Simulation summary

TiTa2O8 (F222) by DFT (r2SCAN) => net magnetization 0.00 Bohr magnetons per atom
GaNi2La2 (P4/mbm) by DFT (r2SCAN) => ε1 at 633 nm -1.3, imaginary permittivity ε″ at 633 nm 20